{"compound": "Cd4MnSeS4", "space_group": "I-4", "system": "(210) surface", "method": "HSE06, as a correction to r2SCAN+rVV10", "surface ionization energy (HSE06) [eV]": 6.21, "HSE06 electron affinity of the most stable surface [eV]": 4.32}
{"compound": "Ge3Se5F2(001) slab", "space_group": "P21, monoclinic", "method": "HSE06, as a correction to r2SCAN+rVV10", "surface ionization energy (HSE06) [eV]": 8.09, "surface electron affinity χ calculated with HSE06 [eV]": 5.91}
{"compound": "Li2ZnGeO4(010) slab", "space_group": "Pc, monoclinic", "method": "HSE06, as a correction to r2SCAN+rVV10", "surface ionization energy (HSE06) [eV]": 7.59, "surface electron affinity χ calculated with HSE06 [eV]": 2.51}